BaLaFe4O7 [I-4]
functional: DFT-r2SCAN
remark: another spin order may be lower
magnetic moment per formula unit: 17.00 μB